Computed values

With MACE-MPA-0 (machine-learned potential), we obtain for cubic Cs$_2$KAuF$_6$ in No. 225 a wavenumber of the lowest-lying optical phonon at the Brillouin zone centre (negative if imaginary) of -107.9 cm-1.
With PET-OMat-S (machine-learned potential), we obtain for tetragonal Zr$_3$FeRh$_2$ in No. 123 a wavenumber of the lowest-lying optical phonon at the Brillouin zone centre (negative if imaginary) of 62.57 cm-1.
With SevenNet-0 (machine-learned potential), we obtain for RhAuAg4 in Pmmm a wavenumber of the lowest-lying optical phonon at the Brillouin zone centre (negative if imaginary) of 35.91 cm-1.
With PBEsol, we obtain for tetragonal BaBe$_2$As$_2$ in No. 139 a wavenumber of the lowest-lying optical phonon at the Brillouin zone centre (negative if imaginary) of 84.95 cm-1.
With r2SCAN, we obtain for CoMn2Ni in P4/mmm (on the lattice of CoPt2Ni) a wavenumber of the lowest-lying optical phonon at the Brillouin zone centre (negative if imaginary) of 157.2 cm-1.
Calculations on cubic HfW in No. 227 with PET-OMAD-S (machine-learned potential) yield a wavenumber of the lowest-lying optical phonon at the Brillouin zone centre (negative if imaginary) of 108.7 cm-1.
With PBEsol, we obtain for hexagonal Y$_2$CN$_2$O$_2$ in No. 194 (+0.75% axial strain in the [0001] direction) a wavenumber of the lowest-lying optical phonon at the Brillouin zone centre (negative if imaginary) of 25.45 cm-1, a one-third of the trace of the high-frequency dielectric tensor of 4.120, a directionally averaged long-wavelength refractive index of 2.030 and a double refraction (n$_e$ − n$_o$) of 0.317.
Calculations on Sr2In2O5 in I-42m with r²SCAN+D4 yield a wavenumber of the lowest-lying optical phonon at the Brillouin zone centre (negative if imaginary) of 129.7 cm-1, a one-third of the trace of the high-frequency dielectric tensor of 3.892, a directionally averaged long-wavelength refractive index of 1.973 and a double refraction (n$_e$ − n$_o$) of 0.036.
Calculations on TaGe2 in P6222 (at 5 GPa) with HSE06 yield a wavenumber of the lowest-lying optical phonon at the Brillouin zone centre (negative if imaginary) of 70.49 cm-1.
With GAM, we obtain for CoPt3 in Pm-3m a wavenumber of the lowest-lying optical phonon at the Brillouin zone centre (negative if imaginary) of 124.4 cm-1.
Calculations on Rb2GeCl2Br4 in C2/m with r2SCAN yield a wavenumber of the lowest-lying optical phonon at the Brillouin zone centre (negative if imaginary) of 14.93 cm-1.
Calculations on monoclinic PdAu$_4$Sn in No. 12 (under biaxial strain of +2.25% in the (010) plane, other dimensions fixed) with r2SCAN yield a wavenumber of the lowest-lying optical phonon at the Brillouin zone centre (negative if imaginary) of 17.09 cm-1.